Calculated properties

hexagonal terbium hydroxide
functional: r²SCAN
B0: 84 GPa